Computed values

When a film of Nb3Ir on 3C-SiC(110) is calculated with r2SCAN with HSE06 band edges (remark: this method failed its lab check), the electron barrier is 0.15 eV and the hole barrier is 2.07 eV.